DFT results

[HSE] La3Y2Si2O12 [C2/m] (remark: doubtful: the cell and its end members may not have kept one structure): alloy formation enthalpy from the C2/m parent compounds Y5Si2O12 and La5Si2O12 = -0.654 meV atom⁻¹